DFT results

Q: What does r2SCAN+rVV10 give for magnesium manganese telluride (Mg$_3$MnTe$_4$) in #31?
A: The √⟨u²⟩ per Cartesian component for Mg at 298 K is 0.145 Å, the √⟨u²⟩ per Cartesian component for Mn at 298 K is 0.141 Å and the √⟨u²⟩ per Cartesian component for Te at 298 K is 0.132 Å.

Q: What does r2SCAN meta-GGA give for yttrium magnesium zirconium nitride (YMgZrN$_3$) in #63?
A: The cell volume per atom is 13.9 Å3/atom.

Task: estimate the r2SCAN meta-GGA result for Y$_6$SiSe$_2$S$_3$ in #12.
Answer: DOS at E$_F$ 0.34 per eV per atom

Q: What does r2SCAN meta-GGA give for scandium magnesium nitride (Sc$_2$MgN) in #63?
A: The reflectivity (450 nm) is 45 %, the reflectivity (550 nm) is 46 %, the reflectivity (633 nm) is 53 % and the reflectivity (650 nm) is 54 %.

Task: estimate the r2SCAN meta-GGA result for the Ca-Cu-Ga compound Ca$_2$CuGa$_6$ in #164.
Answer: reflectivity (450 nm) 62 %, reflectivity (550 nm) 65 %, reflectivity (633 nm) 69 % and reflectivity (650 nm) 70 %

Q: What does r2SCAN+rVV10 give for the Sr-Au-Bi compound SrAuBi in #194?
A: The number of electrons in occupied 5d states per Au atom is 9.8, the centroid of the occupied Au 5d PDOS (E$_F$ = 0) is -4.95 eV, the number of electrons in occupied 6s states per Bi atom is 1.8, the centroid of the occupied Bi 6s PDOS (E$_F$ = 0) is -11.51 eV, the number of electrons in occupied 6p states per Bi atom is 4.4 and the centroid of the occupied Bi 6p PDOS (E$_F$ = 0) is -2.80 eV.

Q: What does r2SCAN meta-GGA give for thulium indium sulfide (Tm$_3$InS$_6$) in #58 (remark: 4f levels left out)?
A: The E$_{hull}$ is 33 meV per atom and the density is 6.56 g/cc.

Task: estimate the r2SCAN+rVV10 with HSE06 band edges result for the InSe(0001) (P-6m2)/cubic BN(110) heterointerface.
Answer: valence band lineup (InSe measured from BN) 2.10 eV and conduction band lineup (InSe measured from BN) -2.59 eV

Q: What does r2SCAN meta-GGA give for La5In4Sn in P4/mmm?
A: The reflectivity (450 nm) is 59 %, the reflectivity (550 nm) is 61 %, the reflectivity (633 nm) is 59 % and the reflectivity (650 nm) is 58 %.

Task: estimate the r2SCAN meta-GGA result for LaSbTe in #129.
Answer: net magnetic moment μ 0.00 μB/atom

Q: What does r2SCAN meta-GGA give for the (11-24) face of titanium beryllium silicide (TiBeSi) in #194?
A: The E$_{vac}$ − E$_F$ is 4.43 eV.

Task: estimate the r2SCAN meta-GGA result for CuZn2F8 in C2/m (remark: may be too low, without LO-TO splitting).
Answer: ω$_{max}$ 552 cm-1

Q: What does HSE06+D3 give for beta-GaSe in #194?
A: The net magnetic moment μ is 0.00 μB/atom.

Q: What does r2SCAN meta-GGA give for scandium carbide (Sc$_2$C) in #166?
A: The average Bader charge of Sc is 1.42 e and the average Bader charge of C is -2.35 e.

Task: estimate the r2SCAN with HSE06 band edges result for a calcium vacancy (V$_\text{Ca}$) in β-CaB$_4$O$_7$ (growth conditions giving the lowest defect formation energy).
Answer: defect formation energy with E$_F$ halfway between the VBM and CBM -1.33 eV

Task: estimate the HSE06+SOC result for the Sr-Sn compound Sr$_2$Sn in #62.
Answer: thermopower S (undoped, a direction, 300 K) 652 μV/K, thermopower S (undoped, a direction, 600 K) 301 μV/K, thermopower S (undoped, a direction, 900 K) 127 μV/K, intrinsic Seebeck coefficient along the b axis at 300 K -941 μV/K, intrinsic Seebeck coefficient along the b axis at 600 K -530 μV/K and intrinsic Seebeck coefficient along the b axis at 900 K -391 μV/K

Q: What does r2SCAN meta-GGA give for CaTiNi2 in P4/mmm?
A: The DOS at E$_F$ is 0.69 per eV per atom.

Task: estimate the r2SCAN meta-GGA result for barium lanthanum oxide (Ba$_2$La$_2$O$_5$) in #62.
Answer: mean onsite force constant of the barium atoms 92 N/m, mean onsite force constant of the lanthanum atoms 198 N/m and mean onsite force constant of the oxygen atoms 94 N/m

Q: What does DFT-LDA give for B2 CoGa (under uniaxial strain of +1% in the [001] direction)?
A: The softest optical mode frequency at q = 0 (negative if unstable) is 248.1 cm-1.

Q: What does r2SCAN meta-GGA give for the Mo-Ni compound MoNi$_5$ in #189?
A: The softest optical mode frequency at q = 0 (negative if unstable) is 144.9 cm-1.

Q: What does r2SCAN+U give for silver nickel fluoride (Ag$_2$NiF$_8$) in #14?
A: The number of electrons in occupied 4d states per Ag atom is 8.9, the occupied Ag 4d band center relative to the valence band maximum is -3.17 eV, the number of electrons in occupied 3d states per Ni atom is 8.1, the occupied Ni 3d band center relative to the valence band maximum is -1.77 eV, the number of electrons in occupied 2p states per F atom is 5.6 and the occupied F 2p band center relative to the valence band maximum is -2.64 eV.

Q: What does r2SCAN meta-GGA give for the Mg-Rh-Sn compound Mg$_2$RhSn$_2$ in #12 (remark: metallic, and in good metals electrons carry most of the heat)?
A: The bulk/shear modulus ratio is 3.53, the P-wave velocity V$_P$ is 3.79 km s⁻¹, the transverse speed of sound is 1.72 km s⁻¹, the v$_m$ is 1.94 km s⁻¹, the Debye temperature (Θ$_D$) is 208 K and the minimum lattice contribution to the thermal conductivity is 0.52 W m-1 K-1.

Task: estimate the HSE06+SOC result for Ga$_{0.5625}$Al$_{0.4375}$N/Al$_{0.875}$In$_{0.125}$N, coherently strained to (0001)-oriented GaN.
Answer: conduction band lineup (Al0.875In0.125N measured from Ga0.5625Al0.4375N) 0.136 eV, computed energy gap of Ga0.5625Al0.4375N 4.003 eV and computed energy gap of Al0.875In0.125N 4.338 eV

Q: What does r2SCAN+U give for CoCO$_3$ in #62 (absolute temperature 300 K)?
A: The median mean free path of heat-carrying phonons is 19 nm, the median group velocity of heat-carrying phonons is 3.3 km s⁻¹ and the thermal-conductivity-weighted median phonon lifetime is 4.6 ps.

Q: What does r2SCAN meta-GGA give for the Y-Ir-Pt-In compound Y$_3$Ir$_2$PtIn$_3$ in #189?
A: The unscreened Drude plasma frequency ħω_p is 3.73 eV, the lowest principal unscreened plasma frequency is 2.92 eV, the lowest plasmon energy is 13.85 eV, the localized surface plasmon resonance quality factor −ε$_1$/ε$_2$ at 633 nm is 0.01, the solar absorptance of an opaque sample is 42 % and the luminous transmittance of a 10 nm thick film is 30 %.

Task: estimate the r2SCAN+rVV10 shifted to the HSE06 gap result for CdAl$_4$Sb$_4$S in #160.
Answer: long-wavelength index of refraction 2.98, ε$_{inf}$ 8.91, refractive index at a wavelength of 589 nm 3.39, long-wavelength refractive-index anisotropy 0.020, birefringence at a wavelength of 589 nm 0.055 and lowest photon energy with direct absorption coefficient α$_{dir}$ ≥ 1 μm⁻¹ 1.77 eV

Q: What does HSE06 hybrid DFT give for sodium selenide (NaSe) in #160?
A: The cell volume per atom is 26.0 Å3/atom.

Q: What does r2SCAN+U shifted to the HSE06 gap give for Sr3Co2NbO9 in C2?
A: The 589 nm refractive index along an indicatrix axis inclined at 29° to a is 1.90, the n (E ∥ b, λ = 589 nm) is 2.93 and the refractive index n for 589 nm light polarised at 29° to the c axis is 3.20.

Q: What does r2SCAN meta-GGA give for the Gd-Tl compound GdTl$_3$ in #221?
A: The net magnetic moment μ is 0.00 μB/atom.

Task: estimate the r2SCAN meta-GGA result for the Sc-Hf-Co compound Sc$_2$Hf$_3$Co$_2$ in #12.
Answer: average Bader charge of Sc 1.33 e, average Bader charge of Hf 0.58 e and average Bader charge of Co -2.20 e

Task: estimate the a learned potential (on structures that it relaxed and DFT didn't) result for bismuth magnesium aluminum oxide (BiMg$_2$AlO$_6$) in #146 (ion: Cu, by: interstitial, directions: 1).
Answer: lowest barrier to long-range interstitial Cu migration from a machine-learned interatomic potential 0.99 eV

Task: estimate the MS1 result for La substituting for Sr in SrCa2Ga2 in P4/mbm (1 in 6).
Answer: DOS near E$_F$ (about ±0.4 eV) 0.761 states/eV per atom